WRuIr2 (Cmcm, no. 63)
functional: r²SCAN
bulk resistivity times mean free path along the axis where the product is largest: 14.6 ×10⁻¹⁶ Ω m²

tungsten aluminum boride (WAlB) (Cmcm, no. 63)
functional: r²SCAN
modulus of elasticity in shear: 160 GPa
elastic modulus: 395 GPa

CuBO2 (I-42d, no. 122), F_{O}
functional: r2SCAN with HSE06 band edges
(0/+) charge transition level above the VBM: 2.36 eV
(0/+) charge transition level below the CBM: 0.54 eV
(-/0) charge transition level above the VBM: 2.40 eV
(-/0) charge transition level below the CBM: 0.50 eV

CoNi2 (I4/mmm, no. 139), (001) biaxial strain, ε = +0.5%
functional: PBEsol
lowest zone-center optical phonon frequency (negative if imaginary): 193.2 cm^-1